Calculated properties

According to r2SCAN+SOC, BaTaO2N (P4/mmm) (remark: The undoped crystal's own electrons and holes change the coefficient by 10 μV/K or more up to 10¹⁹ per cm³ at 900 K, and the second set's often at heavier doping and lower temperature too. Those values hang on the gap, and on giving electrons and holes the same relaxation time. r2SCAN usually makes a gap too narrow. HSE06 gives these bands a gap of 1.43 eV) has a Seebeck coefficient along a at zero doping and T = 300 K of -680 uV/K, a Seebeck coefficient along a at zero doping and T = 600 K of -469 uV/K, a Seebeck coefficient along a at zero doping and T = 900 K of -361 uV/K, a thermoelectric power of the undoped crystal parallel to the c axis at 300 K of 891 uV/K, a thermoelectric power of the undoped crystal parallel to the c axis at 600 K of 566 uV/K and a thermoelectric power of the undoped crystal parallel to the c axis at 900 K of 388 uV/K.
According to r2SCAN+SOC, AuScSi (#187) (remark: The undoped crystal's own electrons and holes change the coefficient by 10 μV/K or more up to 10²⁰ per cm³ at 300 K, up to 10²⁰ at 600 K and up to 10²⁰ at 900 K, and the second set's often at heavier doping and lower temperature too. Those values, of which some even have their sign reversed, hang on the overlap, and on giving electrons and holes the same relaxation time. r2SCAN can close a real gap. HSE06 gives these bands no gap) has a Seebeck coefficient along a at zero doping and T = 300 K of 8 uV/K, a Seebeck coefficient along a at zero doping and T = 600 K of 17 uV/K, a Seebeck coefficient along a at zero doping and T = 900 K of 27 uV/K, a thermoelectric power of the undoped crystal parallel to the c axis at 300 K of -41 uV/K, a thermoelectric power of the undoped crystal parallel to the c axis at 600 K of -65 uV/K and a thermoelectric power of the undoped crystal parallel to the c axis at 900 K of -63 uV/K.
According to HSE06+SOC, indium monochloride (#63) has a thermoelectric power of the undoped crystal at 900 K of -67 uV/K.
At the r2SCAN+SOC level, copper germanium selenide (#9) (remark: The undoped crystal's own electrons and holes change the coefficient by 10 μV/K or more up to 10¹⁹ per cm³ at 300 K, up to 10²⁰ at 600 K and up to 10²⁰ at 900 K, and the second set's often at heavier doping and lower temperature too. Those values, of which some even have their sign reversed, hang on the gap, and on giving electrons and holes the same relaxation time. r2SCAN usually makes a gap too narrow. HSE06 gives these bands a gap of 0.42 eV) shows an intrinsic thermopower along the most conductive direction at 300 K of 10 uV/K, an intrinsic thermopower along the most conductive direction at 600 K of 8 uV/K, an intrinsic thermopower along the most conductive direction at 900 K of -6 uV/K, a thermopower S at 300 K (undoped, direction of second-highest electrical conductivity) of -148 uV/K, a thermopower S at 600 K (undoped, direction of second-highest electrical conductivity) of -111 uV/K and a thermopower S at 900 K (undoped, direction of second-highest electrical conductivity) of -48 uV/K.
According to r2SCAN+SOC, Ga4CdSb4S (#160) (remark: The undoped crystal's own electrons and holes change the coefficient by 10 μV/K or more up to 10¹⁸ per cm³ at 600 K and up to 10¹⁹ at 900 K, and the second set's often at heavier doping and lower temperature too. Those values, of which some even have their sign reversed, hang on the gap, and on giving electrons and holes the same relaxation time. r2SCAN usually makes a gap too narrow. HSE06 gives these bands a gap of 0.55 eV) has a Seebeck coefficient along a at zero doping and T = 300 K of -56 uV/K, a Seebeck coefficient along a at zero doping and T = 600 K of -40 uV/K, a Seebeck coefficient along a at zero doping and T = 900 K of -59 uV/K, a thermoelectric power of the undoped crystal parallel to the c axis at 300 K of -472 uV/K, a thermoelectric power of the undoped crystal parallel to the c axis at 600 K of -298 uV/K and a thermoelectric power of the undoped crystal parallel to the c axis at 900 K of -258 uV/K.
According to r2SCAN+SOC, BiSbTe2S (#160) (remark: The undoped crystal's own electrons and holes change the coefficient by 10 μV/K or more up to 10¹⁸ per cm³ at 300 K, up to 10¹⁹ at 600 K and up to 10²⁰ at 900 K, and the second set's often at heavier doping and lower temperature too. Those values hang on the gap, and on giving electrons and holes the same relaxation time. r2SCAN usually makes a gap too narrow. HSE06 gives these bands a gap of 0.05 eV) has a thermoelectric power of the undoped crystal at 300 K of -52 uV/K.
At the HSE06+SOC level, GaNa5Ge2 (#11) shows an intrinsic S at T = 300 K along the principal axis with the smallest σ of -433 uV/K, an intrinsic S at T = 600 K along the principal axis with the smallest σ of -200 uV/K and an intrinsic S at T = 900 K along the principal axis with the smallest σ of -136 uV/K.
According to HSE06+SOC, SnZn2GeAs4 (#82) has a Seebeck coefficient along a at zero doping and T = 600 K of -498 uV/K, a Seebeck coefficient along a at zero doping and T = 900 K of -322 uV/K, a thermoelectric power of the undoped crystal parallel to the c axis at 600 K of -480 uV/K and a thermoelectric power of the undoped crystal parallel to the c axis at 900 K of -299 uV/K.
According to HSE06+SOC, D022 niobium trialuminide (#139) has a thermoelectric power of the undoped crystal at 300 K of -6 uV/K, a thermoelectric power of the undoped crystal at 600 K of 8 uV/K and a thermoelectric power of the undoped crystal at 900 K of 15 uV/K.
According to r2SCAN+SOC, ordered Bi2Te1.5Se1.5 (#8) (remark: The undoped crystal's own electrons and holes change the coefficient by 10 μV/K or more up to 10¹⁸ per cm³ at 300 K, up to 10¹⁹ at 600 K and up to 10²⁰ at 900 K, and the second set's often at heavier doping and lower temperature too. Those values, of which some even have their sign reversed, hang on the gap, and on giving electrons and holes the same relaxation time. r2SCAN usually makes a gap too narrow. HSE06 gives these bands a gap of 0.21 eV) has an intrinsic thermopower along the most conductive direction at 300 K of -23 uV/K, an intrinsic thermopower along the most conductive direction at 600 K of -31 uV/K, an intrinsic thermopower along the most conductive direction at 900 K of -38 uV/K, a thermopower S at 300 K (undoped, direction of second-highest electrical conductivity) of -43 uV/K, a thermopower S at 600 K (undoped, direction of second-highest electrical conductivity) of -52 uV/K and a thermopower S at 900 K (undoped, direction of second-highest electrical conductivity) of -57 uV/K.
At the r2SCAN+SOC level, ordered Mg0.5Cd0.5Te (#156) (remark: The undoped crystal's own electrons and holes change the coefficient by 10 μV/K or more up to 10¹⁸ per cm³ at 900 K, and the second set's often at heavier doping and lower temperature too. Those values hang on the gap, and on giving electrons and holes the same relaxation time. r2SCAN usually makes a gap too narrow. HSE06 gives these bands a gap of 1.52 eV) shows a thermoelectric power of the undoped crystal at 600 K of -622 uV/K and a thermoelectric power of the undoped crystal at 900 K of -430 uV/K.
According to r2SCAN+SOC, BaYAuTe2Se (Cmcm) (remark: The undoped crystal's own electrons and holes change the coefficient by 10 μV/K or more up to 10¹⁸ per cm³ at 900 K, and the second set's often at heavier doping and lower temperature too. Those values hang on the gap, and on giving electrons and holes the same relaxation time. r2SCAN usually makes a gap too narrow. HSE06 gives these bands a gap of 1.18 eV) has a thermoelectric power of the undoped crystal at 600 K of 147 uV/K and a thermoelectric power of the undoped crystal at 900 K of 59 uV/K.